* trigonal YPbKCl<sub>6</sub> (space group P-31c, no. 163): r2SCAN+rVV10 field gradient Vzz (Y) 0.78 ×10²¹ V/m², field gradient's asymmetry (Y) 0.00, field gradient Vzz (Cl) -4.69 ×10²¹ V/m², field gradient's asymmetry (Cl) 0.48, quadrupole coupling size (Cl) 9.26 MHz, highest NQR line (Cl) 4.81 MHz
* triclinic C<sub>20</sub>H<sub>14</sub>SSe (space group P-1, no. 2): r2SCAN+rVV10 field gradient Vzz (Se) -66.9 ×10²¹ V/m², field gradient's asymmetry (Se) 0.52, field gradient Vzz (S) -26.2 ×10²¹ V/m², field gradient's asymmetry (S) 0.69, quadrupole coupling size (S) 43.9 MHz, highest NQR line (S) 23.6 MHz
* orthorhombic Al<sub>2</sub>Au<sub>5</sub>Ag (space group Immm, no. 71): r²SCAN field gradient Vzz (Ag) 3.10 ×10²¹ V/m², field gradient Vzz (Al) 2.81 ×10²¹ V/m², field gradient's asymmetry (Al) 0.34, quadrupole coupling size (Al) 9.95 MHz, highest NQR line (Al) 2.92 MHz
* Ba4SrBr10 (space group I4/m): r2SCAN+rVV10 field gradient Vzz (Ba) 0.51 ×10²¹ V/m², field gradient's asymmetry (Ba) 0.84, quadrupole coupling size (Ba) 2.89 MHz, highest NQR line (Ba) 1.61 MHz, field gradient Vzz (Sr) 0.01 ×10²¹ V/m², field gradient's asymmetry (Sr) 0.00
* EuDyCuS3 (space group Pnma): r²SCAN field gradient Vzz (Eu) -3.47 ×10²¹ V/m², field gradient's asymmetry (Eu) 0.72, quadrupole coupling size (Eu) 75.8 MHz, highest NQR line (Eu) 21.0 MHz, field gradient Vzz (Cu) -1.14 ×10²¹ V/m², field gradient's asymmetry (Cu) 0.45
* monoclinic Pb<sub>5</sub>S<sub>2</sub>I<sub>6</sub> (space group C2/m, no. 12): r2SCAN+rVV10 field gradient Vzz (S) 2.12 ×10²¹ V/m², field gradient's asymmetry (S) 0.88, quadrupole coupling size (S) 3.56 MHz, highest NQR line (S) 2.00 MHz
* Na2TlCdF8 (space group Pmmm): r²SCAN field gradient Vzz (Na) -0.30 ×10²¹ V/m², field gradient's asymmetry (Na) 0.45, quadrupole coupling size (Na) 0.744 MHz, highest NQR line (Na) 0.384 MHz, field gradient Vzz (Tl) -3.11 ×10²¹ V/m², field gradient's asymmetry (Tl) 0.16
* CeIn2WO8 (space group Cmmm): r²SCAN field gradient Vzz (W) -6.74 ×10²¹ V/m², field gradient's asymmetry (W) 0.41